Simulation summary

crystal & symmetry & theory & result \\
\hline
AgZn$_{3}$BS$_{5}$ & P1, No. 1 & r2SCANh & conventional cell volume 182.6 Å³; number of formula units Z 1 \\
Ru$_{6}$CoCu & Pm-3, No. 200 & PBEsol & cell volume (Z = 1) 104.6 Å³ \\
HfSnO$_{4}$ & P-4m2, No. 115 & PBEsol & volume of the conventional unit cell (6 atoms) 67.24 Å³ \\
HfTa$_{2}$C$_{2}$ & Immm, No. 71 & SCAN+rVV10 & volume of the conventional unit cell (10 atoms) 134.2 Å³ \\
Ba$_{2}$NbZrO$_{6}$ & P4/mmm, No. 123 & PBE & unit cell volume 146.5 Å³; number of atoms in the cell 10; volume per atom 14.65 Å³ \\
CdHgSTe & R3m, No. 160 & PBE & cell volume V (hexagonal axes) 378.3 Å³; number of formula units Z 3 \\
Rb$_{2}$NaZnF$_{6}$ & Fm-3m, No. 225 & r2SCAN & unit cell volume 595.4 Å³; number of formula units Z 4; volume per atom 14.89 Å³ \\
Ag$_{3}$Zn$_{3}$Ga$_{2}$ & P-6m2, No. 187 & PBEsol & unit cell volume (8 atoms) 124.7 Å³ \\
Sr$_{3}$RuO$_{6}$ & P2$_{1}$/c, No. 14 & r2SCAN & cell volume (Z = 2) 291.0 Å³ \\
Na$_{4}$SiO$_{4}$ & P-1, No. 2 & r2SCAN & volume of the unit cell 227.2 Å³; number of atoms in the cell 18 \\
CaBi$_{3}$ & P-1, No. 2 & r2SCAN+rVV10 & conventional cell volume 258.8 Å³; number of formula units Z 2 \\
BaCdSbF & P4/nmm & r2SCAN & unit cell volume (8 atoms) 208.8 Å³ \\